Calculated properties

DFT-r2SCAN gives Pd5B (Cm) a C44 of 35.9 GPa, a C55 of 58.1 GPa, a C66 of 42.7 GPa, a C15 of -8.2 GPa, a C25 of -20.6 GPa and a C35 of 13.3 GPa.
DFT-r2SCAN predicts that HfZr2NbN (P4/mmm) has a principal component of the electric field gradient at the hafnium site of -32.2 ×10²¹ V/m², an asymmetry parameter of the electric field gradient at Hf of 0.00, a Hf quadrupolar coupling magnitude of 2621 MHz, a position of the highest-frequency peak in the hafnium NQR spectrum of 562 MHz, a principal component of the electric field gradient at the zirconium site of -11.2 ×10²¹ V/m² and an asymmetry parameter of the electric field gradient at Zr of 0.00.
r²SCAN+rVV10 predicts that Bi2CuScSe5 (Cmc21) has an energy separation ΔE to the next valence band of 0.06 eV.
r²SCAN+rVV10 gives tetragonal zirconium dihydride (101) on a tetragonal tin(IV) fluoride (001) substrate (remark: this method failed a lab check: work of separation) a work of separation W_sep of 1.78 J/m^2.